Calculated properties

Q: What does r2SCAN+rVV10 give for I-42d ZnSnAs2(101) on I-42d CdGeAs2(101), fit 2?
A: The work of separation is 1.47 J/m², the shortest distance across is 2.45 Å and the interface dipole is 0.16 eV.

Task: estimate the r2SCAN result for FeMnNaO₅ (space group Cmc2₁, No. 36).
Answer: largest atomic moment 2.32 μB, magnetisation 0.00 T and lead of parallel spins over the best other order -43 meV per magnetic atom

Task: estimate the r2SCAN result for Fe₇Y₄Ge₆ (space group Im-3m, No. 229).
Answer: states at the Fermi level per eV per atom of its element (Y 4d) 0.54, states at the Fermi level per eV per atom of its element (Fe 3d) 0.69, states at the Fermi level per eV per atom of its element (Ge 4s) 0.015 and states at the Fermi level per eV per atom of its element (Ge 4p) 0.28

Q: What does r2SCAN give for Al₈ZrY₃ (space group P3m1, No. 156)?
A: The permittivity at 633 nm (ε1) is 4.6 and the permittivity at 633 nm (ε2) is 27.